DFT results

IrMg4Ni (No. 123) by r²SCAN -> energy above the hull (EAH) 74 meV atom⁻¹, atomisation energy per atom 3.31 eV atom⁻¹, DOS at the Fermi level 0.36 per eV per atom, unrenormalised electronic heat capacity coefficient 5.10 mJ/(mol K²), ρ_calc 5.79 g/cc, formation energy with SOC -0.197 eV atom⁻¹